{"compound": "tin niobium telluride Sn2NbTe2", "space_group": "No. 139", "method": "rVV10", "unit-cell volume [Å³]": 265.6, "number of formula units Z": 2}
{"compound": "HgCdTe2", "space_group": "R3m", "method": "HSE06+D3", "unit-cell volume (hexagonal axes) [Å³]": 401.4, "number of formula units Z": 3}